Computed values

LDA run on VIr (Pm3̄m, #221) (remark: doubtful) finished: volume of the conventional unit cell = 26.93 Å³, number of formula units Z = 1
MACE-MPA-0 (machine-learned potential) run on La4IrIn3 (Pmm2) (remark: doubtful: it relaxed to a cell whose proportions differ from the given one's by over 8%) finished: unit-cell volume (Z = 1) = 243.0 Å³
GGA-PBEsol run on Rb₃RhCl₆ (P3̄m1, #164) finished: volume of the unit cell = 336.9 Å³, number of atoms in the cell = 10
TM run on MgZrTeO6 (P312) finished: unit cell volume (Z = 1) = 107.9 Å³, volume per atom = 11.99 Å³
optB88-vdW run on Tl3PbSBr3 (R3m) finished: unit cell volume (hexagonal axes) = 774.7 Å³, number of formula units Z = 3
PBE+U run on Cr₃Sn₂O₉ (Cc, #9) finished: unit cell volume (Z = 4) = 818.7 Å³
RPBE run on Zn₅SSe₃Te (Imm2, #44) finished: cell volume = 517.8 Å³, number of atoms in the cell = 20
LDA run on Hg4SeS3 (P-43m) finished: unit cell volume (8 atoms) = 199.9 Å³